* Ba2AgScO4 (P4/mmm): G0W0@r²SCAN (with r²SCAN's spin-orbit coupling added) calculated smallest direct gap from G0W0 with spin-orbit coupling 3.51 eV, calculated energy difference between the lowest direct and fundamental quasiparticle gaps (G₀W₀ including spin–orbit coupling) 0.17 eV
* Mg2P2Se6 (R-3): G0W0@r²SCAN (with r²SCAN's spin-orbit coupling added) calculated smallest direct gap from G0W0 with spin-orbit coupling 3.60 eV, calculated energy difference between the lowest direct and fundamental quasiparticle gaps (G₀W₀ including spin–orbit coupling) 0.00 eV
* ThMo6Se8 (R-3): G0W0@r²SCAN (with r²SCAN's spin-orbit coupling added) calculated smallest direct gap from G0W0 with spin-orbit coupling 1.08 eV, calculated energy difference between the lowest direct and fundamental quasiparticle gaps (G₀W₀ including spin–orbit coupling) 0.13 eV
* Zn3AlAsSe3 (C222_1): G0W0@r²SCAN (with r²SCAN's spin-orbit coupling added) calculated smallest direct gap from G0W0 with spin-orbit coupling 2.62 eV, calculated energy difference between the lowest direct and fundamental quasiparticle gaps (G₀W₀ including spin–orbit coupling) 0.00 eV
* Rb3Sc(PO4)2 (P-3m1): G0W0@r²SCAN (with r²SCAN's spin-orbit coupling added) calculated smallest direct gap from G0W0 with spin-orbit coupling 8.04 eV, calculated energy difference between the lowest direct and fundamental quasiparticle gaps (G₀W₀ including spin–orbit coupling) 0.08 eV
* MgZn2Se3 (Imm2): G0W0@r²SCAN (with r²SCAN's spin-orbit coupling added) calculated smallest direct gap from G0W0 with spin-orbit coupling 3.13 eV, calculated energy difference between the lowest direct and fundamental quasiparticle gaps (G₀W₀ including spin–orbit coupling) 0.00 eV
* Zn2AsBr (I-42d): G0W0@r²SCAN (with r²SCAN's spin-orbit coupling added) calculated smallest direct gap from G0W0 with spin-orbit coupling 2.45 eV, calculated energy difference between the lowest direct and fundamental quasiparticle gaps (G₀W₀ including spin–orbit coupling) 0.02 eV
* stibnite (Sb2S3): G0W0@r²SCAN (with r²SCAN's spin-orbit coupling added) calculated smallest direct gap from G0W0 with spin-orbit coupling 1.93 eV, calculated energy difference between the lowest direct and fundamental quasiparticle gaps (G₀W₀ including spin–orbit coupling) 0.07 eV
* β-SeO2: G0W0@r²SCAN (with r²SCAN's spin-orbit coupling added) calculated smallest direct gap from G0W0 with spin-orbit coupling 6.15 eV, calculated energy difference between the lowest direct and fundamental quasiparticle gaps (G₀W₀ including spin–orbit coupling) 0.24 eV
* Tl2CdBr2Cl2 (I4/mmm): G0W0@r²SCAN (with r²SCAN's spin-orbit coupling added) calculated smallest direct gap from G0W0 with spin-orbit coupling 4.75 eV, calculated energy difference between the lowest direct and fundamental quasiparticle gaps (G₀W₀ including spin–orbit coupling) 0.31 eV